RbV(HPO3)2 [Cmc21] by r²SCAN+U -> m$_{e}$*[100] 1.5 m₀
ReAlGe [I4mm] by r²SCAN -> electron effective mass in the ab plane 0.49 m₀, electron effective mass m$_{e}$* along the c direction 0.27 m₀